Simulation summary

r²SCAN+U+rVV10 gives CrTi3O6 (Ia-3, #206) a magnetic moment of 6.0 μB/formula unit.
r²SCAN gives TiNiGa (P-62m) (remark: the magnetic order is undecided) a net magnetisation per formula unit of 0.15 μB.
HSE12 gives TmPdSb (F-43m) (remark: doubtful: the run may have ended in a false, metastable or unconverged electronic or spin state; other calculations of this phase find no net moment) a magnetic moment per formula unit of 1.89 μB.
r²SCAN predicts that BaCeAl2O6 (P4/mmm, #123) has a magnetic moment of 0.00 μB/formula unit.